DFT results

When RbAuI3 (#12) is calculated with rev-vdW-DF2, the cell volume V (Z = 4) is 800.0 Å³ and the volume per atom is 40.00 Å³.
We ran r2SCAN meta-GGA on Fe2NiCu (#123) and found that its volume of the conventional unit cell is 45.80 Å³ and its number of atoms in the cell is 4.